Computed values

- RbKCu₂H₄ (F4̄3m, no. 216): r2SCAN conventional cell volume 451.6 Å³, number of atoms in the cell 32, volume per atom 14.11 Å³